Calculated properties

formula; space group; method; result
rhombohedral Sb; R-3m; DFT-PBEsol; "volume of the unit cell (hexagonal axes) 179.2 Å³; number of atoms in the cell 6; volume per atom 29.86 Å³"
Ti2ZnGa; P4/mmm; DFT-HSE06; "volume of the unit cell (Z = 1) 61.79 Å³; volume per atom 15.45 Å³"
Sc3Ni8Ge; R3m; DFT-r2SCAN; volume of the unit cell (hexagonal axes, Z = 3) 470.2 Å³
Ge9Si; R3m; DFT-r2SCAN; volume of the unit cell (hexagonal axes, 30 atoms) 677.6 Å³
ordered Mg0.5Hg0.5S; P3m1; PBEsol+D3(BJ); "volume of the unit cell 93.47 Å³; number of atoms in the cell 4"
In2GaSb3; Cm; PBE+D3; "volume of the unit cell 809.3 Å³; number of formula units Z 4"
Zr4Al3C6; R3m; DFT-PBE; "volume of the unit cell (hexagonal axes) 485.2 Å³; number of atoms in the cell 39"
CoAu3Cu2Sn6; C2/m; DFT-PBEsol; volume of the unit cell (24 atoms) 478.3 Å³
Mg2SnSe4; Cmmm; r2SCAN+rVV10; volume of the unit cell (14 atoms) 326.2 Å³
Li3CuS2; Ibam; DFT-r2SCAN; volume of the unit cell (Z = 4) 354.0 Å³
Nb5Te2; I4/mmm; vdW-DF3-opt1; volume of the unit cell (14 atoms) 291.3 Å³
ZnCdSn2As3Sb; P1; DFT-PBEsol; "volume of the unit cell 223.7 Å³; number of formula units Z 1"